1. rhombohedral Cs<sub>10</sub>Mo<sub>6</sub>N<sub>15</sub> (space group No. 167): DFT (r2SCAN) net moment 0.00 μB/formula unit
2. La4RuCI2 (space group P-3m1): DFT (r2SCAN) net moment 0.00 μB/formula unit
3. monoclinic B<sub>2</sub>O<sub>2</sub>S (space group No. 8): r2SCAN+rVV10 net moment 0.00 μB/formula unit
4. tetragonal WPd<sub>3</sub>Pt<sub>12</sub> (space group No. 123): DFT (r2SCAN) net moment 1.37 μB/formula unit
5. VPd5 (space group Cmmm): r2SCAN+rVV10 (remark: other calculations of this phase find no net moment) net moment 1.36 μB/formula unit
6. tetragonal HfV<sub>2</sub>Al<sub>4</sub> (space group No. 139): DFT (r2SCAN) net moment 0.00 μB/formula unit
7. Th2COTe (space group Cccm): r2SCAN+rVV10 net moment 0.00 μB/formula unit
8. Ba2CoCuN2 (space group Pmmm): BLYP net moment 0.00 μB/formula unit
9. CuAu-ordered InAlAs<sub>2</sub>: DFT (r2SCAN) net moment 0.00 μB/formula unit
10. cubic Rh<sub>2</sub>NbAl (space group No. 225): DFT (r2SCAN) net moment 1.07 μB/formula unit
11. triclinic ZnFe<sub>3</sub>O<sub>6</sub> (space group No. 1): r2SCAN+U net moment 4.0 μB/formula unit
12. tetragonal MnPa<sub>2</sub>MoO<sub>8</sub> (space group No. 119): r2SCAN+U net moment 3.0 μB/formula unit
13. monoclinic Re<sub>8</sub>RuOs (space group No. 6): DFT (r2SCAN) net moment 0.00 μB/formula unit
14. monoclinic CeY<sub>2</sub>PuP<sub>4</sub> (space group No. 10): DFT (r2SCAN) net moment 0.00 μB/formula unit
15. hexagonal Th<sub>2</sub>OsTe (space group No. 194): DFT-PBE net moment 0.00 μB/formula unit
16. Pb2Bi2Te5 (space group P-3m1): r2SCAN+rVV10 net moment 0.00 μB/formula unit
17. trigonal PbMn<sub>2</sub>Cl<sub>6</sub> (space group No. 162): HISS (remark: other calculations of this phase find no net moment) net moment 10.00 μB/formula unit
18. MnFe6Ge (space group P-6m2): hybrid DFT (HSE06) net moment 21.44 μB/formula unit
19. monoclinic Fe<sub>2</sub>CoPd<sub>8</sub> (space group No. 12): DFT (r2SCAN) (remark: another spin order may be lower) net moment 11.23 μB/formula unit
20. monoclinic In<sub>6</sub>As<sub>10</sub>O<sub>23</sub> (space group No. 8): r2SCAN+rVV10 net moment 0.00 μB/formula unit
21. Li2Te7 (space group P-3m1): r2SCAN+D4 net moment 0.00 μB/formula unit
22. La4Bi2O9 (space group P1): hybrid DFT (HSE06) net moment 0.00 μB/formula unit
23. monoclinic AgZnGaTe<sub>3</sub> (space group No. 8): HSE06+D3 net moment 0.00 μB/formula unit
24. tetragonal AgNbO<sub>3</sub> (space group No. 80): DFT (r2SCAN) net moment 0.00 μB/formula unit